Calculated properties

1. triclinic WMo3O6 (space group P1): r2SCAN+U cell volume V 120.3 Å³, number of atoms in the cell 10